Cs2HgSe2 (Pbam), electrons
functional: r2SCAN with spin–orbit coupling
maximum power factor divided by relaxation time at 300 K: 6.3 ×10¹⁰ W/(m K² s)
maximum power factor divided by relaxation time at 600 K: 15 ×10¹⁰ W/(m K² s)
maximum power factor divided by relaxation time at 900 K: 23 ×10¹⁰ W/(m K² s)

Ba2BeSb2 (Ibam)
functional: r2SCAN+rVV10
calculated minimum vertical gap between the valence and conduction bands: 0.74 eV
bandgap calculated with spin–orbit coupling (SOC): 0.49 eV

CaPd5Si2 (Immm)
functional: DFT (r2SCAN)
ρλ product along the least favorable axis: 25.9 ×10⁻¹⁶ Ω m²

HfTaFe2 (P4/mmm)
functional: DFT (r2SCAN)
DOS at the Fermi level: 0.59 per eV per atom

LaCuF4 (P4/mmm)
functional: DFT (PBEsol)
remark: without LO-TO splitting
top zone-centre optical mode: 381 1/cm

Li3TaO4 (P2/c)
functional: DFT (r2SCAN)
electron Fröhlich coupling constant: 3.60
e⁻ polaron binding energy: 309 meV
electron effective mass including polaronic renormalisation: 3.5 m0
average LO phonon energy: 82 meV

TaMnCoIr (Pmmm)
functional: r2SCAN with spin–orbit coupling
orbital moment of Co for c-axis magnetisation: 0.088 μ_B

LiNbO3 (11−20)/Bi (0001) interface
functional: r2SCAN+rVV10 with HSE06 band edges
n-type SBH: 1.13 eV

C5H11Cl2O3V (P-1)
functional: r2SCAN+rVV10 shifted to the HSE06 gap
absorption threshold for vertical transitions at α = 1 μm⁻¹: 3.54 eV
calculated onset–gap separation (E_onset − E_gap): 0.00 eV
absorption threshold for vertical transitions at α = 10 μm⁻¹: 3.90 eV
direct-transition absorption coefficient α(589 nm): 0.00 per μm
maximum theoretical PV efficiency for a 0.5-micrometer-thick absorber (direct absorption only): 1.0 %

Au3ZnSb2 (I4/mmm)
functional: DFT (r2SCAN)
Au 5d PDOS at EF (states/eV/Au atom): 0.11
Zn 3d PDOS at EF (states/eV/Zn atom): 0.004
Sb 5s PDOS at EF (states/eV/Sb atom): 0.031
Sb 5p PDOS at EF (states/eV/Sb atom): 0.71

YAgSnS3 (C2/m)
functional: DFT (r2SCAN)
energy separation between the two highest valence bands: 0.39 eV

NaCu2NbS4 (Ama2)
functional: r2SCAN with spin–orbit coupling
intrinsic carrier concentration at 900 K: 4.8e+15 cm⁻³

WNi2Rh3 (Cmmm)
functional: DFT (r2SCAN)
absolute local spin moment on Ni including SOC: 0.58 μ_B
absolute local spin moment on Rh including SOC: 0.24 μ_B
net μ_spin (SOC): 1.66 μB per formula unit

NbPd2Al (P4/mmm)
functional: v2-sregTM
N(E) within ~0.2 eV of EF: 0.597 states/eV per atom
average Fermi velocity: 4.665 10⁵ m/s

MgPd5P (P4/mmm), dilute Si impurity
functional: DFT (r2SCAN)
remark: it replaces P
enthalpy of solution at saturation: -0.02 eV
ΔV on adding the solute: 1.5 Å³ per solute atom

Ca2Au6Si (Fm-3m)
functional: DFT (r2SCAN)
ε2^inter(3 eV): 4.4
ε2^inter(5 eV): 4.3

CsPCl4 (C2/m)
functional: r2SCAN+rVV10
energy above the hull (EAH): 65 meV/atom
atomisation energy per atom: 2.90 eV per atom
theoretical density: 2.55 g cm⁻³

CaPd4Ga2Al (R-3m), (10-10) surface plane, 6.2 Å slab
functional: DFT (PBEsol)
N(E) within ~0.2 eV of EF: 0.512 states/eV per atom

SrY4S5 (C2/m)
functional: DFT (r2SCAN)
unscreened Drude plasma energy: 4.21 eV
smallest principal Drude plasma energy ħω_p: 3.15 eV
lowest plasmon energy: 2.73 eV
width of the transparency window above the plasmon: 1.16 eV
Q_LSP (−ε′/ε″) at 633 nm: 2.5
solar absorptance of an opaque sample: 31 %

NiGe(OH)6 (P21)
functional: r2SCAN+U
enthalpy of formation: -1.3 eV per atom

Y3Ag5 (P-62m)
functional: DFT (r2SCAN)
L*: 79
a* value: -1
colour coordinate b*: 1
CIELAB chroma: 2

rock-salt NaCl (Fm-3m)
functional: hybrid DFT (HSE06)
calculated band gap: 6.6 eV
experiment: band gap = 8.97 eV

CsMgRhF6 (Imma)
functional: DFT (r2SCAN)
Mg quadrupolar coupling constant CQ (absolute value): 7.22 MHz
maximum magnesium nuclear quadrupole resonance (NQR) frequency: 2.16 MHz
principal EFG component Vzz at the Rh site: 6.23 ×10²¹ V/m²
Rh quadrupolar asymmetry parameter ηQ: 0.02

NaCmMo2O8 (I-4)
functional: DFT (r2SCAN)
Cm spin moment magnitude (with SOC): 6.32 μ_B